DFT results

Calculations on Pd8Mn2Zr in C2/m with r²SCAN yield an energy above hull (E_hull) of 47 meV atom⁻¹, a cohesive energy of 4.61 eV per atom, a density of states at the Fermi level of 0.42 per eV per atom, a γ_bare of 11.0 mJ/(mol K²) and a volumetric mass density of 10.34 g/cm3.
Calculations on Zn2PdY in Cmcm with r²SCAN yield an energy above hull (E_hull) of 19 meV atom⁻¹, a cohesive energy of 3.41 eV per atom, a density of states at the Fermi level of 0.54 per eV per atom, a γ_bare of 5.08 mJ/(mol K²) and a volumetric mass density of 7.46 g/cm3.
With r²SCAN, we obtain for YCa in R-3m an energy above hull (E_hull) of 45 meV atom⁻¹, a cohesive energy of 3.06 eV per atom, a density of states at the Fermi level of 0.85 per eV per atom, a γ_bare of 4.00 mJ/(mol K²) and a volumetric mass density of 2.86 g/cm3.
Calculations on InAgLa6 in I4/mmm with r²SCAN yield an energy above hull (E_hull) of 48 meV atom⁻¹, a cohesive energy of 3.82 eV per atom, a density of states at the Fermi level of 0.99 per eV per atom, a γ_bare of 18.64 mJ/(mol K²) and a volumetric mass density of 6.71 g/cm3.
With r²SCAN, we obtain for Ca3Pd4 in R-3 an energy above hull (E_hull) of 70 meV atom⁻¹, a cohesive energy of 3.86 eV per atom, a density of states at the Fermi level of 0.41 per eV per atom, a γ_bare of 6.79 mJ/(mol K²) and a volumetric mass density of 6.28 g/cm3.
With r²SCAN, we obtain for Sr2AuGe2 in C2/m an energy above hull (E_hull) of 4 meV atom⁻¹, a cohesive energy of 3.69 eV per atom, a density of states at the Fermi level of 0.44 per eV per atom, a γ_bare of 5.20 mJ/(mol K²), a volumetric mass density of 6.46 g/cm3 and an energy of formation including the spin-orbit interaction of -0.749 eV per atom.
Calculations on Sn6Pd4La3 in Pnma with r²SCAN yield an energy above hull (E_hull) of 0.0 meV atom⁻¹, a cohesive energy of 4.54 eV per atom, a density of states at the Fermi level of 0.41 per eV per atom, a γ_bare of 12.5 mJ/(mol K²), a volumetric mass density of 8.28 g/cm3 and an energy of formation including the spin-orbit interaction of -0.865 eV per atom.
Calculations on Cu2CePbCl8 in P-1 with r2SCAN+rVV10 yield an energy above hull (E_hull) of 79 meV atom⁻¹, a cohesive energy of 3.70 eV per atom, a density of states at the Fermi level of 0.78 per eV per atom, a γ_bare of 22.1 mJ/(mol K²), a volumetric mass density of 3.97 g/cm3 and an energy of formation including the spin-orbit interaction of -1.492 eV per atom.
With r²SCAN, we obtain for AlAg2Pd8 in C2/m an energy above hull (E_hull) of 17 meV atom⁻¹, a cohesive energy of 4.09 eV per atom, a density of states at the Fermi level of 0.77 per eV per atom, a γ_bare of 20.0 mJ/(mol K²) and a volumetric mass density of 10.9 g/cm3.
With r²SCAN, we obtain for AuPtV6 in Pm-3 an energy above hull (E_hull) of 22 meV atom⁻¹, a cohesive energy of 4.94 eV per atom, a density of states at the Fermi level of 0.85 per eV per atom, a γ_bare of 16.00 mJ/(mol K²), a volumetric mass density of 10.24 g/cm3 and an energy of formation including the spin-orbit interaction of -0.327 eV per atom.
Calculations on ScAgAl2 in Pnma with r²SCAN yield an energy above hull (E_hull) of 20 meV atom⁻¹, a cohesive energy of 3.90 eV per atom, a density of states at the Fermi level of 0.13 per eV per atom, a γ_bare of 1.20 mJ/(mol K²) and a volumetric mass density of 4.79 g/cm3.
With r²SCAN, we obtain for cubic GaNiMn2 an energy above hull (E_hull) of 33 meV atom⁻¹, a cohesive energy of 3.74 eV per atom, a density of states at the Fermi level of 0.49 per eV per atom, a γ_bare of 4.64 mJ/(mol K²) and a volumetric mass density of 7.64 g/cm3.
Calculations on Ca4MnNb3N8 in R-3m with r²SCAN yield an energy above hull (E_hull) of 49 meV atom⁻¹, a cohesive energy of 5.58 eV per atom, a density of states at the Fermi level of 0.31 per eV per atom, a γ_bare of 11.7 mJ/(mol K²) and a volumetric mass density of 5.19 g/cm3.
With r²SCAN, we obtain for Ga2AgSr in Cmcm an energy above hull (E_hull) of 72 meV atom⁻¹, a cohesive energy of 2.96 eV per atom, a density of states at the Fermi level of 0.34 per eV per atom, a γ_bare of 3.24 mJ/(mol K²) and a volumetric mass density of 6.33 g/cm3.
Calculations on Hf2TiRh3 in Immm with r²SCAN yield an energy above hull (E_hull) of 0.0 meV atom⁻¹, a cohesive energy of 6.54 eV per atom, a density of states at the Fermi level of 0.44 per eV per atom, a γ_bare of 6.18 mJ/(mol K²), a volumetric mass density of 11.85 g/cm3 and an energy of formation including the spin-orbit interaction of -0.920 eV per atom.
With r²SCAN, we obtain for RuSnS in P21/c an energy above hull (E_hull) of 83 meV atom⁻¹, a cohesive energy of 4.52 eV per atom, a density of states at the Fermi level of 0.42 per eV per atom, a γ_bare of 3.00 mJ/(mol K²), a volumetric mass density of 7.38 g/cm3 and an energy of formation including the spin-orbit interaction of -0.348 eV per atom.
Calculations on SnScSr in Pnma with r²SCAN yield an energy above hull (E_hull) of 69 meV atom⁻¹, a cohesive energy of 3.67 eV per atom, a density of states at the Fermi level of 0.53 per eV per atom, a γ_bare of 3.75 mJ/(mol K²), a volumetric mass density of 4.49 g/cm3 and an energy of formation including the spin-orbit interaction of -0.645 eV per atom.
With r²SCAN, we obtain for CePuAl4 in F-43m an energy above hull (E_hull) of 0.0 meV atom⁻¹, a cohesive energy of 4.10 eV per atom, a density of states at the Fermi level of 0.70 per eV per atom, a γ_bare of 9.96 mJ/(mol K²), a volumetric mass density of 6.67 g/cm3 and an energy of formation including the spin-orbit interaction of -0.498 eV per atom.
Calculations on CuBaSe2 in P4/nmm with r2SCAN+rVV10 yield an energy above hull (E_hull) of 0.0 meV atom⁻¹, a cohesive energy of 4.26 eV per atom, a density of states at the Fermi level of 0.33 per eV per atom, a γ_bare of 3.08 mJ/(mol K²) and a volumetric mass density of 5.94 g/cm3.
Calculations on Pt4Ni3Nb2 in C2/m with r²SCAN yield an energy above hull (E_hull) of 53 meV atom⁻¹, a cohesive energy of 6.03 eV per atom, a density of states at the Fermi level of 0.61 per eV per atom, a γ_bare of 12.96 mJ/(mol K²), a volumetric mass density of 14.95 g/cm3 and an energy of formation including the spin-orbit interaction of -0.518 eV per atom.
With r²SCAN, we obtain for SnAg2Ca in Pmmn an energy above hull (E_hull) of 74 meV atom⁻¹, a cohesive energy of 3.12 eV per atom, a density of states at the Fermi level of 0.22 per eV per atom, a γ_bare of 2.12 mJ/(mol K²), a volumetric mass density of 6.85 g/cm3 and an energy of formation including the spin-orbit interaction of -0.350 eV per atom.
With r²SCAN, we obtain for Ti2Ni5Rh in Pbam an energy above hull (E_hull) of 5 meV atom⁻¹, a cohesive energy of 5.26 eV per atom, a density of states at the Fermi level of 0.52 per eV per atom, a γ_bare of 9.92 mJ/(mol K²) and a volumetric mass density of 8.62 g/cm3.
With r²SCAN, we obtain for YNiZn in P-62m an energy above hull (E_hull) of 12 meV atom⁻¹, a cohesive energy of 3.84 eV per atom, a density of states at the Fermi level of 0.75 per eV per atom, a γ_bare of 5.28 mJ/(mol K²) and a volumetric mass density of 6.69 g/cm3.
With r²SCAN, we obtain for InZn2Mg8 in Immm an energy above hull (E_hull) of 32 meV atom⁻¹, a cohesive energy of 1.78 eV per atom, a density of states at the Fermi level of 0.31 per eV per atom, a γ_bare of 8.0 mJ/(mol K²) and a volumetric mass density of 3.19 g/cm3.
With r²SCAN, we obtain for AgMg3Y2 in Pmm2 an energy above hull (E_hull) of 87 meV atom⁻¹, a cohesive energy of 2.82 eV per atom, a density of states at the Fermi level of 0.85 per eV per atom, a γ_bare of 12.06 mJ/(mol K²) and a volumetric mass density of 3.98 g/cm3.
With r²SCAN, we obtain for Pd4Fe3 in C2/m an energy above hull (E_hull) of 34 meV atom⁻¹, a cohesive energy of 4.45 eV per atom, a density of states at the Fermi level of 0.53 per eV per atom, a γ_bare of 8.68 mJ/(mol K²) and a volumetric mass density of 10.09 g/cm3.
With r²SCAN, we obtain for Pt3SrGe2 in P6/mmm an energy above hull (E_hull) of 72 meV atom⁻¹, a cohesive energy of 5.14 eV per atom, a density of states at the Fermi level of 0.69 per eV per atom, a γ_bare of 9.72 mJ/(mol K²), a volumetric mass density of 12.11 g/cm3 and an energy of formation including the spin-orbit interaction of -0.682 eV per atom.
Calculations on Sc2Mg2AgAu2Zn in P-4m2 with r²SCAN yield an energy above hull (E_hull) of 3 meV atom⁻¹, a cohesive energy of 3.39 eV per atom, a density of states at the Fermi level of 0.53 per eV per atom, a γ_bare of 10.00 mJ/(mol K²), a volumetric mass density of 8.04 g/cm3 and an energy of formation including the spin-orbit interaction of -0.572 eV per atom.
Calculations on FeCo4Al in C2/m with r²SCAN yield an energy above hull (E_hull) of 58 meV atom⁻¹, a cohesive energy of 4.73 eV per atom, a density of states at the Fermi level of 0.73 per eV per atom, a γ_bare of 10.38 mJ/(mol K²) and a volumetric mass density of 7.72 g/cm3.
With r²SCAN, we obtain for IrRhScY in F-43m an energy above hull (E_hull) of 49 meV atom⁻¹, a cohesive energy of 6.13 eV per atom, a density of states at the Fermi level of 0.31 per eV per atom, a γ_bare of 2.92 mJ/(mol K²), a volumetric mass density of 9.76 g/cm3 and an energy of formation including the spin-orbit interaction of -0.940 eV per atom.
With r²SCAN, we obtain for AuPdSrBa in Amm2 an energy above hull (E_hull) of 8 meV atom⁻¹, a cohesive energy of 3.54 eV per atom, a density of states at the Fermi level of 0.44 per eV per atom, a γ_bare of 4.12 mJ/(mol K²), a volumetric mass density of 7.24 g/cm3 and an energy of formation including the spin-orbit interaction of -0.702 eV per atom.
With r²SCAN, we obtain for CuAgS2 in Pmmm an energy above hull (E_hull) of 66 meV atom⁻¹, a cohesive energy of 3.30 eV per atom, a density of states at the Fermi level of 0.41 per eV per atom, a γ_bare of 3.88 mJ/(mol K²) and a volumetric mass density of 4.84 g/cm3.